Calculated properties

Formula  Space group  System  Functional  Remark  Formation energy [eV per atom]
NiPRh  #129  -  DFT-PBEsol  -  -0.74
InSnV6  #200  -  DFT-PBEsol  -  0.01
O8Ra2V3Y  #65  -  r²SCAN+U  -  -2.85
BrLaNiO6  #149  -  BLYP  not the ground state; doubtful  -1.11
NiRh4V4  #139  -  DFT-r2SCAN  -  -0.33
CdEr2S4 spinel  -  -  SCAN  -  -1.93
C16H14N4O5  #2  -  r²SCAN+rVV10  -  -0.17
Cd2Li2Rb2S3Se  #5  -  DFT-PBEsol  -  -1.06
Cs2Rb2OCl2  I4/mmm  -  r²SCAN+rVV10  -  -1.80
AlCsSi  #187  -  RPA@r²SCAN  -  -0.10
AgBr5Pb2  #15  -  r²SCAN+rVV10  -  -0.90
Br5Cs2Li3  #12  -  WC  doubtful: it includes the strain energy of another functional's geometry  -1.76
LaIr2  Fd-3m  on the r2SCAN structure  RPA  -  -0.68
C8MoSi5Ta2  #160  -  BEEF-vdW  doubtful: it includes the strain energy of another functional's geometry  0.05
B6K  #221  -  r²SCAN+rVV10  -  -0.08
RuPtGa2  P4/mmm  -  LAK  -  -0.53